Q: What does r2SCAN+rVV10 with HSE06 band edges give for P vacancy in C7H10Al3FNO12P3 in P-1 (site 2i at 0.35 0.83 0.86)?
A: The unpaired electrons (charge +2) is 1, the unpaired electrons (charge 0) is 1 and the unpaired electrons (charge -1) is 0.00.

Task: estimate the r2SCAN with HSE06 band edges result for barium-site lanthanum in barium calcium carbonate (BaCa(CO₃)₂) in P2₁/m, no. 11.
Answer: unpaired electrons (charge +1) 0.00, unpaired electrons (charge -1) 0.00, unpaired electrons (charge -2) 1 and unpaired electrons (charge -3) 0.00

Q: What does r2SCAN with HSE06 band edges give for hafnium-site niobium in Bi₆HfO₈(PO₄)₂ in C2, no. 5 (remark: further charges may be stable)?
A: The unpaired electrons (charge +1) is 0.00, the unpaired electrons (charge 0) is 1 and the unpaired electrons (charge -3) is 0.00.

Task: estimate the r2SCAN+rVV10 with HSE06 band edges result for indium-site chromium in InAlSb₂ (indium aluminum antimonide) in P-4m2, no. 115.
Answer: unpaired electrons (charge 0) 3, unpaired electrons (charge -1) 4 and unpaired electrons (charge -2) 5

Task: estimate the r2SCAN with HSE06 band edges result for oxygen-site nitrogen in RTP (rubidium titanyl phosphate) (site 4a: 0.11 0.81 0.53).
Answer: unpaired electrons (charge +3) 0.00, unpaired electrons (charge +2) 1, unpaired electrons (charge +1) 0.00, unpaired electrons (charge 0) 1 and unpaired electrons (charge -1) 0.00

Task: estimate the r2SCAN with HSE06 band edges result for a missing arsenic atom in xenotime-type holmium arsenate.
Answer: unpaired electrons (charge +2) 1, unpaired electrons (charge +1) 0.00, unpaired electrons (charge 0) 1, unpaired electrons (charge -1) 0.00 and unpaired electrons (charge -2) 1

Q: What does r2SCAN with HSE06 band edges give for a native oxygen interstitial in silver metaborate (AgBO₂) in Cc, no. 9 (remark: further charges may be stable)?
A: The unpaired electrons (charge -1) is 1 and the unpaired electrons (charge -2) is 0.00.

Task: estimate the r2SCAN with HSE06 band edges result for yttrium-site zirconium in BaY₂Si₂O₇F₂ in P-1, no. 2 (on the 2i (0.17, 0.2, 0.62) site).
Answer: unpaired electrons (charge +1) 0.00, unpaired electrons (charge 0) 1 and unpaired electrons (charge -1) 2

Task: estimate the r2SCAN with HSE06 band edges result for Ti on Hf's site in HfO2 in Pca21.
Answer: unpaired electrons (charge +2) 0.00, unpaired electrons (charge 0) 0.00, unpaired electrons (charge -1) 1 and unpaired electrons (charge -2) 2

Q: What does r2SCAN with HSE06 band edges give for oxygen-site nitrogen in CaFe2O4-type strontium scandate (4c site (0.29, 0.25, 0.84))?
A: The unpaired electrons (charge +3) is 0.00, the unpaired electrons (charge +2) is 1, the unpaired electrons (charge +1) is 2, the unpaired electrons (charge 0) is 1 and the unpaired electrons (charge -1) is 0.00.

Task: estimate the r2SCAN with HSE06 band edges result for a missing nitrogen atom in antiperovskite Mg₃BiN (remark: further charges may be stable).
Answer: unpaired electrons (charge +2) 1 and unpaired electrons (charge +1) 0.00

Task: estimate the r2SCAN with HSE06 band edges result for Nb on Hf's site in Ca2Al2Hf2O9 in Pbcn.
Answer: unpaired electrons (charge +1) 0.00, unpaired electrons (charge 0) 1, unpaired electrons (charge -1) 2 and unpaired electrons (charge -2) 3

Task: estimate the r2SCAN with HSE06 band edges result for Al on Si's site in Ca4Si2O7F2 in P21/c (site 4e at 0.23 0.19 0.63).
Answer: unpaired electrons (charge 0) 1 and unpaired electrons (charge -1) 0.00

Q: What does r2SCAN with HSE06 band edges give for a missing antimony atom in IrSbAs in P2₁/c, no. 14 (remark: further charges may be stable)?
A: The unpaired electrons (charge 0) is 1 and the unpaired electrons (charge -2) is 1.

Task: estimate the r2SCAN with HSE06 band edges result for Zr on Ba's site in Ba2Zr7O16 in R-3 (remark: further charges may be stable).
Answer: unpaired electrons (charge +2) 0.00 and unpaired electrons (charge +1) 1

Task: estimate the r2SCAN+rVV10 with HSE06 band edges result for selenium-site nitrogen in SrIn₂Se₄ (strontium indium selenide) in Fddd, no. 70 (Wyckoff position 32h (0.01, 0.0, 0.16)).
Answer: unpaired electrons (charge +2) 1, unpaired electrons (charge +1) 0.00, unpaired electrons (charge 0) 1 and unpaired electrons (charge -1) 0.00

Q: What does r2SCAN with HSE06 band edges give for a missing phosphorus atom in CdGaPS in R3m, no. 160 (remark: further charges may be stable)?
A: The unpaired electrons (charge +3) is 0.00, the unpaired electrons (charge +1) is 0.00, the unpaired electrons (charge 0) is 1, the unpaired electrons (charge -1) is 0.00 and the unpaired electrons (charge -2) is 1.

Q: What does r2SCAN with HSE06 band edges give for a native magnesium interstitial in Mg₃HgS₄ (magnesium mercury sulfide) in P-43m, no. 215?
A: The unpaired electrons (charge +2) is 0.00, the unpaired electrons (charge +1) is 1 and the unpaired electrons (charge 0) is 0.00.

Task: estimate the r2SCAN+rVV10 with HSE06 band edges result for vanadium-site titanium in alphaII-vanadyl phosphate (remark: further charges may be stable).
Answer: unpaired electrons (charge +2) 1, unpaired electrons (charge 0) 1 and unpaired electrons (charge -1) 0.00

Q: What does r2SCAN with HSE06 band edges give for sulfur-site selenium in lithium hexathiohypodiphosphate (Li₄P₂S₆) in P-3m1, no. 164 (on the 6i (0.23, 0.77, 0.24) site) (remark: further charges may be stable)?
A: The unpaired electrons (charge +1) is 1 and the unpaired electrons (charge 0) is 0.00.

Q: What does r2SCAN with HSE06 band edges give for Nb vacancy in InNbO4 in P2/c (remark: further charges may be stable)?
A: The unpaired electrons (charge +3) is 4, the unpaired electrons (charge 0) is 1, the unpaired electrons (charge -1) is 0.00, the unpaired electrons (charge -4) is 1 and the unpaired electrons (charge -5) is 0.00.

Q: What does r2SCAN with HSE06 band edges give for sulfur-site phosphorus in arsenopyrite-type RuSbS?
A: The unpaired electrons (charge 0) is 1 and the unpaired electrons (charge -1) is 0.00.

Task: estimate the r2SCAN with HSE06 band edges result for hydrogen in an interstitial position in indium fluoride (InF₃) in R-3c, no. 167.
Answer: unpaired electrons (charge +1) 0.00, unpaired electrons (charge 0) 1 and unpaired electrons (charge -1) 0.00

Task: estimate the r2SCAN with HSE06 band edges result for a missing iron atom in marcasite-type iron diphosphide (remark: further charges may be stable).
Answer: unpaired electrons (charge +2) 0.00, unpaired electrons (charge +1) 1 and unpaired electrons (charge 0) 0.00